With HSE06+D3, we obtain for a two-dimensional (2D) nanosheet of ordered Hf₀.₅Zr₀.₅S₂ [C2/c, No. 15] (2 layers) an energy of cleavage of 0.3 J/m^2. With r2SCAN, we obtain for Cu2SiS3 [Fdd2] an average Bader volume per Cu atom of 13.4 Å3, an average Bader volume per Si atom of 6.5 Å3 and an average Bader volume per S atom of 23.8 Å3.